First-principles data

r2SCAN+rVV10 shifted to the HSE06 gap run on tetragonal Rb2ZnSnSe4 (space group I-42m) finished: refractive index n (λ → ∞) = 2.32, electronic dielectric constant = 5.37, 589 nm refractive index = 2.48, long-wavelength birefringence = 0.239, Δn at 589 nm = 0.287, Abbe no. = 9.1
r2SCAN shifted to the HSE06 gap+SOC run on monoclinic RbKTl2I4 (space group P2/m) finished: refractive index n (λ → ∞) = 2.03, electronic dielectric constant = 4.11, 589 nm refractive index = 2.13, long-wavelength birefringence = 0.014, Δn at 589 nm = 0.022, Abbe no. = 13
r2SCAN+U+rVV10 shifted to the HSE06 gap run on tetragonal MoO(AsO4) (space group P4/n) finished: refractive index n (λ → ∞) = 2.15, electronic dielectric constant = 4.61, 589 nm refractive index = 2.24, long-wavelength birefringence = 0.076, Δn at 589 nm = 0.062, Abbe no. = 15
r2SCAN shifted to the HSE06 gap run on tetragonal TlCuCl2F (space group I4/mcm) finished: refractive index n (λ → ∞) = 2.12, electronic dielectric constant = 4.50, 589 nm refractive index = 2.31, long-wavelength birefringence = 0.054, Δn at 589 nm = 0.138, E_onset (direct absorption, α = 1/μm) = 2.68 eV
r2SCAN shifted to the HSE06 gap run on monoclinic Ti2VSe4 (space group C2/m) finished: refractive index n (λ → ∞) = 4.11, electronic dielectric constant = 16.9, 589 nm refractive index = 3.49, long-wavelength birefringence = 0.880, Δn at 589 nm = 1.600, E_onset (direct absorption, α = 1/μm) = 1.15 eV
r2SCAN+rVV10 shifted to the HSE06 gap run on monoclinic C11H13NO (space group P21) finished: refractive index n (λ → ∞) = 1.73, electronic dielectric constant = 2.98, 589 nm refractive index = 1.76, long-wavelength birefringence = 0.031, Δn at 589 nm = 0.036, Abbe no. = 27
r2SCAN shifted to the HSE06 gap run on trigonal AcAlSeO6 (space group P312) finished: refractive index n (λ → ∞) = 1.85, electronic dielectric constant = 3.41, 589 nm refractive index = 1.87, long-wavelength birefringence = 0.007, Δn at 589 nm = 0.006, Abbe no. = 49
r2SCAN+U shifted to the HSE06 gap run on monoclinic Cu2FeF6 (space group P21/c) finished: refractive index n (λ → ∞) = 2.07, electronic dielectric constant = 4.27, long-wavelength birefringence = 0.506, Δn at 589 nm = 1.128, E_onset (direct absorption, α = 1/μm) = 1.48 eV, calculated absorption onset relative to the band gap = 0.00 eV
r2SCAN+rVV10 shifted to the HSE06 gap run on Rb3ZrSe3 (space group C2/m) finished: refractive index n (λ → ∞) = 2.13, electronic dielectric constant = 4.55, 589 nm refractive index = 2.23, long-wavelength birefringence = 0.212, Δn at 589 nm = 0.423, E_onset (direct absorption, α = 1/μm) = 1.34 eV
r2SCAN+U shifted to the HSE06 gap run on monoclinic Co2Nb2O7 (space group C2/m) finished: refractive index n (λ → ∞) = 2.05, electronic dielectric constant = 4.22, 589 nm refractive index = 2.11, long-wavelength birefringence = 0.083, Δn at 589 nm = 0.090, Abbe no. = 25
r2SCAN+rVV10 shifted to the HSE06 gap run on CsUV3O11 (space group P21/c) finished: refractive index n (λ → ∞) = 2.17, electronic dielectric constant = 4.71, 589 nm refractive index = 2.28, long-wavelength birefringence = 0.007, Δn at 589 nm = 0.064, Abbe no. = 13
r2SCAN shifted to the HSE06 gap run on Rb2C3O3N3H (space group Cmcm) finished: refractive index n (λ → ∞) = 1.67, electronic dielectric constant = 2.79, 589 nm refractive index = 1.69, long-wavelength birefringence = 0.292, Δn at 589 nm = 0.317, Abbe no. = 40
r2SCAN shifted to the HSE06 gap run on trigonal SrGeTeO6 (space group P-31c) finished: refractive index n (λ → ∞) = 1.78, electronic dielectric constant = 3.18, 589 nm refractive index = 1.80, long-wavelength birefringence = 0.045, Δn at 589 nm = 0.048, Abbe no. = 51
r2SCAN shifted to the HSE06 gap run on trigonal Fr3KTe2O8 (space group P-3m1) finished: refractive index n (λ → ∞) = 1.70, electronic dielectric constant = 2.88, 589 nm refractive index = 1.72, long-wavelength birefringence = 0.033, Δn at 589 nm = 0.036, Abbe no. = 39
r2SCAN shifted to the HSE06 gap run on triclinic La3(BO3)S3 (space group P-1) finished: refractive index n (λ → ∞) = 2.28, electronic dielectric constant = 5.18, 589 nm refractive index = 2.38, long-wavelength birefringence = 0.060, Δn at 589 nm = 0.071, E_onset (direct absorption, α = 1/μm) = 3.23 eV
r2SCAN shifted to the HSE06 gap run on rhombohedral cuprous nitrate (space group R-3c) finished: refractive index n (λ → ∞) = 2.68, electronic dielectric constant = 7.17, 589 nm refractive index = 3.81, long-wavelength birefringence = 0.864, Δn at 589 nm = 1.531, E_onset (direct absorption, α = 1/μm) = 1.66 eV
r2SCAN+U shifted to the HSE06 gap run on cubic K2Ni2(SO4)3 (space group P213) finished: refractive index n (λ → ∞) = 1.63, electronic dielectric constant = 2.67, 589 nm refractive index = 1.65, Abbe no. = 68, E_onset (direct absorption, α = 1/μm) = 5.63 eV, calculated absorption onset relative to the band gap = 0.09 eV [experimental value: refractive index 1.7 (at 450-650 nm)]
r2SCAN shifted to the HSE06 gap run on monoclinic Sr2Zr3O8 (space group C2/m) finished: refractive index n (λ → ∞) = 1.89, electronic dielectric constant = 3.56, 589 nm refractive index = 1.92, long-wavelength birefringence = 0.087, Δn at 589 nm = 0.093, Abbe no. = 41
r2SCAN shifted to the HSE06 gap run on monoclinic La2WO6 (space group P2/c) finished: refractive index n (λ → ∞) = 2.11, electronic dielectric constant = 4.44, 589 nm refractive index = 2.16, long-wavelength birefringence = 0.078, Δn at 589 nm = 0.090, Abbe no. = 30
r2SCAN+rVV10 shifted to the HSE06 gap run on Fr3Rb2AuSb2 (space group R-3m) finished: refractive index n (λ → ∞) = 2.69, electronic dielectric constant = 7.24, 589 nm refractive index = 3.83, long-wavelength birefringence = 0.439, Δn at 589 nm = 1.670, E_onset (direct absorption, α = 1/μm) = 1.82 eV
r2SCAN shifted to the HSE06 gap run on cubic NaBa2PuO6 (space group Fm-3m) finished: refractive index n (λ → ∞) = 2.06, electronic dielectric constant = 4.24, 589 nm refractive index = 2.13, Abbe no. = 18, E_onset (direct absorption, α = 1/μm) = 3.52 eV, calculated absorption onset relative to the band gap = 0.04 eV
r2SCAN shifted to the HSE06 gap run on monoclinic Rb3Pu(AsO4)2 (space group C2/m) finished: refractive index n (λ → ∞) = 1.67, electronic dielectric constant = 2.77, 589 nm refractive index = 1.68, long-wavelength birefringence = 0.022, Δn at 589 nm = 0.026, Abbe no. = 50
r2SCAN+rVV10 shifted to the HSE06 gap run on SnF2 (space group P-3m1) finished: refractive index n (λ → ∞) = 1.89, electronic dielectric constant = 3.57, 589 nm refractive index = 1.96, long-wavelength birefringence = 0.075, Δn at 589 nm = 0.086, Abbe no. = 17
r2SCAN+U shifted to the HSE06 gap run on triclinic Mg3Cr4(PO4)6 (space group P-1) finished: refractive index n (λ → ∞) = 1.75, electronic dielectric constant = 3.06, 589 nm refractive index = 1.77, long-wavelength birefringence = 0.037, Δn at 589 nm = 0.039, Abbe no. = 45